DFT results

| crystal | symmetry | case | functional | remark | result |
|---|---|---|---|---|---|
| Fe-Co compound Fe₃Co₂ | R-3m | (01-18) facet | DFT-r2SCAN | - | work function 4.51 eV |
| Sr₃Ti₃O₈ (strontium titanium oxide) | Pmma | - | r²SCAN+DMFT at 600 K with no U on the anions, paramagnetic | - | energy of the lowest plasmon by DMFT, for the best-conducting or the mean polarisation 1.90 eV |
| Li₄MgSeO₆ | C2 | - | DFT-r2SCAN | - | electrons per atom (filled shells, Se 4p) 1.4; band centre from the valence band top (filled shells, Se 4p) -5.81 eV; electrons per atom (filled shells, O 2p) 5.2; band centre from the valence band top (filled shells, O 2p) -2.08 eV |
| Ca₂CeN₂ (calcium cerium nitride) | R-3m | - | r²SCAN+rVV10 | - | electrons per atom (filled shells, Ce 5d) 1.6; band centre from the Fermi level (filled shells, Ce 5d) -3.11 eV; electrons per atom (filled shells, Ce 4f) 1.0; band centre from the Fermi level (filled shells, Ce 4f) -1.14 eV; electrons per atom (filled shells, N 2p) 4.3; band centre from the Fermi level (filled shells, N 2p) -2.72 eV |
| Ti-Cu-In compound TiCuIn₂ | P4/mmm | - | DFT-r2SCAN | - | nearest neighbours (Cu–In) 2.90 Å; nearest neighbours (Ti–In) 2.90 Å |
| scheelite-type ScVO₄ | I4₁/a | (101) facet, ScO-terminated, with O beneath | DFT-r2SCAN | - | theoretical gap at face 2.77 eV |
| Y-Mg-Al compound Y₃MgAl₂ | P-3m1 | - | DFT-r2SCAN | - | elastic constant (C11) 132 GPa; elastic constant (C12) 33.1 GPa; elastic constant (C13) 14.5 GPa; elastic constant (C33) 147 GPa; elastic constant (C44) 33.2 GPa; elastic constant (C14) -22.9 GPa |
| Mn3GeSn2 | P6/mmm | spins ferromagnetic | MGGAC | - | density of states within about 0.4 eV of the Fermi level 0.643 states/eV per atom; spin polarisation near the Fermi level -30.39 %; largest spin moment on one atom 3.348 μB |
| Zn₂Fe₂OTe₃ | P-4m2 | (001) facet, terminated by half a layer of Te, with Zn beneath, from the bulk band edges | DFT-HSE06 | - | surface ionization energy 5.23 eV |
| C2H6Br2SSe | P21/c | - | r²SCAN+rVV10 | - | elastic constant (C11) 23.6 GPa; elastic constant (C12) 8.7 GPa; elastic constant (C13) 9.1 GPa; elastic constant (C22) 21.8 GPa; elastic constant (C23) 7.6 GPa; elastic constant (C33) 15.5 GPa |
| film of CaSe(100) on cubic CuI(100) | - | - | r²SCAN+rVV10 | - | work of separation 0.610 J/m²; shortest distance across 2.34 Å; interface dipole -1.33 eV |
| KSnSb (potassium tin antimonide) | P6₃mc | - | r²SCAN+rVV10 | - | elastic constant (C11) 52.6 GPa; elastic constant (C12) 17.8 GPa; elastic constant (C13) 15.1 GPa; elastic constant (C33) 35.4 GPa; elastic constant (C44) 16.3 GPa |
| Co₅₁B₂₅Cr₁₆Al₈ metallic glass | - | - | DFT-r2SCAN | a learned potential made the glass | density 7.20 g/cm³ |
| Hf₃Zr₃NbN₈ (hafnium zirconium niobium nitride) | R-3m | - | DFT-r2SCAN | - | states at the Fermi level per eV per atom of its element (Hf 5d) 0.24; states at the Fermi level per eV per atom of its element (Zr 4d) 0.44; states at the Fermi level per eV per atom of its element (Nb 4d) 0.92; states at the Fermi level per eV per atom of its element (N 2p) 0.10 |
| CuPt-ordered InGaP₂ | - | bands: hse06, direction: fastest, kelvin: 600, field: 100, length: 50 | ensemble Monte Carlo (on r²SCAN's valleys corrected by HSE06) | - | maximum drift velocity of electrons at 600 K 1.35 10⁷ cm/s; field at which electrons reach 90% of their maximum velocity at 600 K 14 kV/cm; field at the electrons' peak velocity at 600 K 20 kV/cm; fall of the electrons' velocity between the field of its maximum and twice that field at 600 K 24 %; drift velocity of electrons at 100 kV/cm and 600 K 0.77 10⁷ cm/s; mean energy of electrons at 100 kV/cm and 600 K 0.652 eV |
| Mg2Zn3S4O | C2 | - | DFT-r2SCAN | - | volume 18.5 Å³ per atom |
| K2AgF5 | C2/c | - | r²SCAN shifted to the HSE06 gap | - | refractive index at long wavelengths 1.86; electronic permittivity 3.47; refractive index at 589 nm 2.20; birefringence at long wavelengths 0.691; birefringence at 589 nm 1.340; onset of direct absorption at 1 per μm 2.33 eV |
| IrSbP | P2₁/c | electron carriers | HSE06 + spin-orbit coupling | - | Seebeck coefficient at 300 K (doping 1e+18 per cm³) -630 μV/K; Seebeck coefficient at 300 K (doping 1e+19 per cm³) -433 μV/K; Seebeck coefficient at 300 K (doping 1e+20 per cm³) -243 μV/K; Seebeck coefficient at 300 K (doping 1e+21 per cm³) -100 μV/K |
| Zr-Zn-Al compound Zr₃ZnAl₂ | P4/mmm | - | r²SCAN+rVV10+SOC | - | energy of formation -0.42 eV per atom |
| BaVF4 | Cmcm | - | r²SCAN + spin-orbit coupling | - | orbital moments (spins along c, V) -0.025 μB |
| ZrSnF6 | P2/c | holes | HSE06 + spin-orbit coupling | - | highest power factor over relaxation time (with a coefficient of at least 100 microvolt per K, 300 K) 6.3 ×10¹⁰ W/(m K² s) |
| Ca₂ZnHfS₅ (calcium zinc hafnium sulfide) | Cmc2₁ | - | DFT-r2SCAN | - | r2SCAN gap without the coupling 1.43 eV |
| Fe-Co compound Fe₁₃Co₃ | Amm2 | - | DFT-r2SCAN | - | states at the Fermi level per eV per atom of its element (Fe 3d) 0.43; states at the Fermi level per eV per atom of its element (Co 3d) 0.21 |
| amorphous 34BaO-7TiO₂-59TeO₂ (mol%) | - | - | r²SCAN+rVV10 | a learned potential made the glass; this method failed its lab check; its conductivities tend to be low | Allen-Feldman thermal conductivity at 300 K 0.398 W/(m K); thermal diffusivity at 300 K 0.218 mm²/s |